{"compound": "Ni4Zn", "space_group": "I4/m", "system": "(100) slab, 8.3 Å slab", "method": "HSE", "remark": "doubtful", "work function [eV]": 4.15}
{"compound": "Na3AlV2O8", "space_group": "P-3m1", "method": "HSE", "theoretical band gap [eV]": 4.84}
{"compound": "LiZr2ON2", "space_group": "I4/mmm", "method": "r²SCAN", "net magnetic moment [μB/atom]": 0.00}
{"compound": "Ni3ZnSi2", "space_group": "P6/mmm", "system": "element: Zn", "method": "r²SCAN, harmonic", "root-mean-square displacement of Zn along one axis at 298 K by r2SCAN [Å]": 0.098}
{"compound": "Hf3Ti2S2Se8", "space_group": "C2/m", "system": "two-dimensional structure, 2L", "method": "r²SCAN+D3(BJ)", "surface ionization energy [eV]": 5.74}
{"compound": "Ta4Mo3Rh", "space_group": "Pmmm", "method": "r²SCAN", "electrons per atom (filled shells, Ta 5d)": 3.8, "band centre from the Fermi level (filled shells, Ta 5d) [eV]": -2.50, "electrons per atom (filled shells, Mo 4d)": 5.4, "band centre from the Fermi level (filled shells, Mo 4d) [eV]": -2.19, "electrons per atom (filled shells, Rh 4d)": 8.2, "band centre from the Fermi level (filled shells, Rh 4d) [eV]": -3.57}
{"compound": "BaMg2InSn", "space_group": "P4/nmm", "method": "r²SCAN", "electrons per atom (filled shells, Sn 5s)": 1.7, "band centre from the Fermi level (filled shells, Sn 5s) [eV]": -7.19, "electrons per atom (filled shells, Sn 5p)": 4.4, "band centre from the Fermi level (filled shells, Sn 5p) [eV]": -1.71}
{"compound": "SrFeF4", "space_group": "C2/c", "method": "r²SCAN+U", "electron density of states mass [m_e]": 0.91, "effective density of conduction states at 300 K [per cm³]": 2.2e+19, "distance to the next conduction band of its spin [eV]": 0.13, "distance to the conduction bottom of the other spin [eV]": 0.03, "hole mass [m_e]": 43, "hole density of states mass [m_e]": 20}
{"compound": "2H-GaS", "method": "r²SCAN+rVV10", "field gradient Vzz (Ga) [×10²¹ V/m²]": -8.47, "field gradient's asymmetry (Ga)": 0.00, "quadrupole coupling size (Ga) [MHz]": 35.0, "highest NQR line (Ga) [MHz]": 17.5, "field gradient Vzz (S) [×10²¹ V/m²]": -5.67, "field gradient's asymmetry (S)": 0.00}
{"compound": "K2Ag4S3", "space_group": "C2/m", "method": "HSE06 + spin-orbit coupling", "undoped conductivity over relaxation time (best conducting, 600 K) [×10¹⁸ per Ω m s]": 0.0014, "undoped conductivity over relaxation time (best conducting, 900 K) [×10¹⁸ per Ω m s]": 0.042, "undoped conductivity over relaxation time (second, 600 K) [×10¹⁸ per Ω m s]": 0.00061, "undoped conductivity over relaxation time (second, 900 K) [×10¹⁸ per Ω m s]": 0.018, "undoped conductivity over relaxation time (third, 600 K) [×10¹⁸ per Ω m s]": 0.00038, "undoped conductivity over relaxation time (third, 900 K) [×10¹⁸ per Ω m s]": 0.010}
{"compound": "Ca2Pd2Au3", "space_group": "C2/m", "method": "r²SCAN", "remark": "metallic, and in good metals electrons carry most of the heat", "bulk over shear modulus": 3.29, "longitudinal sound speed [km/s]": 3.51, "transverse sound speed [km/s]": 1.63, "mean sound speed [km/s]": 1.84, "Debye temperature [K]": 201, "minimum lattice thermal conductivity [W/(m K)]": 0.51}
{"compound": "La5Co19", "space_group": "R-3m", "method": "r²SCAN", "plasma frequency [eV]": 2.37, "rms Fermi velocity [×10⁵ m/s]": 1.76, "resistivity times mean free path [×10⁻¹⁶ Ω m²]": 20.2, "lowest plasma frequency [eV]": 1.84, "highest plasma frequency [eV]": 2.59, "resistivity times mean free path along best axis [×10⁻¹⁶ Ω m²]": 16.6}
{"compound": "KSeO4", "space_group": "P-1", "method": "HSE", "theoretical band gap [eV]": 5.70}
{"compound": "BaCa3Te4", "space_group": "P63/mmc", "method": "r²SCAN and r²SCAN+rVV10", "electronic permittivity": 5.86, "ionic permittivity": 5.26, "refractive index": 2.42, "birefringence": 0.065, "reflectance below the gap": 0.173, "electronic polarisability [Å³ per formula unit]": 40.7}
{"compound": "Sr2Ni3Sn2", "space_group": "Pmma", "method": "r²SCAN", "theoretical band gap with spin-orbit coupling [eV]": 0.00}
{"compound": "layered LiCrO2", "space_group": "R-3m", "system": "at 600 K", "method": "r²SCAN+U", "frequency below which heat is carried in 100 nm grains (50%) [cm-1]": 184, "frequency below which heat is carried in 100 nm grains (90%) [cm-1]": 501}